First-principles data

compound, space group, method, cell volume V [Å³], number of atoms in the cell
Sc2HfIn3, No. 123, N12, 128.1, 6